## PbMgF6 (R-3)
r2SCAN+rVV10 results
total spin moment: 0.00 μB/formula unit

## Y2Au (Pnma)
DFT-r2SCAN results
total spin moment: 0.00 μB per formula unit